Simulation summary

Task: estimate the the study of a defect in HSE06 (with r2SCAN's lattice and size correction) result for O on P's site in ZnIn2SnP4 (I-42m).
Answer: donor ionisation energy E<sub>C</sub> − E<sub>D</sub> calculated with HSE06 0.43 eV and HSE06 depth of the defect's deepest level from the nearer band edge 0.43 eV

Q: What does a hydrogen-like model (on r2SCAN's band mass) give for an interstitial Cu atom in ordered Mg<sub>0.5</sub>Zn<sub>0.5</sub>S (P-4m2) (remark: a hydrogen-like estimate)?
A: The donor ionisation energy E<sub>C</sub> − E<sub>D</sub> calculated with HSE06 is 0.06 eV and the HSE06 depth of the defect's deepest level from the nearer band edge is 0.06 eV.

Q: What does the study of a defect in HSE06 (with r2SCAN's lattice and size correction) give for He on Li's site in ilmenite-type LiNbO3 (R-3)?
A: The donor ionisation energy E<sub>C</sub> − E<sub>D</sub> calculated with HSE06 is 4.18 eV, the HSE06 defect acceptor level above the VBM is 1.43 eV and the HSE06 depth of the defect's deepest level from the nearer band edge is 1.43 eV.

Q: What does the study of a defect in HSE06 (with r2SCAN's lattice and size correction) give for vanadium substituting for Ca in Ca<sub>2</sub>Ge<sub>7</sub>O<sub>16</sub> (P-4b2)?
A: The donor ionisation energy E<sub>C</sub> − E<sub>D</sub> calculated with HSE06 is 1.99 eV and the HSE06 depth of the defect's deepest level from the nearer band edge is 1.99 eV.

Q: What does the study of a defect in HSE06 (with r2SCAN's lattice and size correction) give for Na substituting for Pb in PbLa<sub>2</sub>S<sub>4</sub> (I-42d)?
A: The donor ionisation energy E<sub>C</sub> − E<sub>D</sub> calculated with HSE06 is 2.00 eV, the HSE06 defect acceptor level above the VBM is 0.80 eV and the HSE06 depth of the defect's deepest level from the nearer band edge is 0.80 eV.